Co8Mo [I4/mmm] | DFT-PBEsol | cell volume (Z = 2): 193.3 Å³ | volume per atom: 10.74 Å³
InAlS2 [C2/c] | DFT (r2SCAN) | cell volume: 396.9 Å³ | number of formula units Z: 4 | volume per atom: 24.81 Å³
AsAuC2Mn4 [P-6m2] | r2SCAN+rVV10 | cell volume (8 atoms): 93.28 Å³ | volume per atom: 11.66 Å³
Mo2RhCo [P4/mmm] | SevenNet-l3i5 (machine-learned potential) | cell volume (Z = 1): 55.37 Å³
NiGa3 [P42/mnm] | DFT-PBEsol | cell volume: 250.7 Å³ | number of formula units Z: 4
B2 nickel monoaluminide | EAM (force field) | cell volume: 26.65 Å³ | number of formula units Z: 1
RuSn [Pm-3m] | rev-vdW-DF2 | cell volume (2 atoms): 34.90 Å³
Ag5Ca4Sc [P4/mmm] | DFT (r2SCAN) | cell volume: 238.8 Å³ | number of formula units Z: 1
HgLi2S3SnTe [Cm] | DFT (LDA) | cell volume (16 atoms): 378.3 Å³ | volume per atom: 23.65 Å³
Hf4Pd7Zn4 [P-43m] | DFT (r2SCAN) | cell volume (15 atoms): 249.9 Å³ | volume per atom: 16.66 Å³
Mg2NiPd [Fm-3m] | DFT (r2SCAN) | cell volume (16 atoms): 235.5 Å³
ZrNi2Zn3 [P6/mmm] | DFT (LDA) | cell volume (Z = 1): 80.44 Å³ | volume per atom: 13.41 Å³